DFT results

a-Sb–Te–Se (27 at.% Sb, 38 at.% Te and 35 at.% Se); r2SCAN with HSE06's shift (remark: a learned potential made the glass); refractive index n at λ = 1550 nm 4.420
amorphous Ge32Te68; r2SCAN with HSE06's shift (remark: a learned potential made the glass); refractive index n at λ = 1550 nm 4.735